DFT results

| Formula | Symmetry | Theory | Result |
|---|---|---|---|
| Pt<sub>7</sub>Sr<sub>2</sub>BaB<sub>2</sub> | R-3m | r2SCAN | ρλ along the worst axis 38.4 ×10⁻¹⁶ Ω m² |
| SnIrLa | P-62m | r2SCAN | ρλ along the worst axis 26.2 ×10⁻¹⁶ Ω m² |
| Ga<sub>2</sub>Ni<sub>9</sub>Mn | P4/mmm | r2SCAN | ρλ along the worst axis 13.4 ×10⁻¹⁶ Ω m²; spin polarization of the current 47 % |
| BiSnPt<sub>2</sub> | Pmmn | r2SCAN | ρλ along the worst axis 16.2 ×10⁻¹⁶ Ω m² |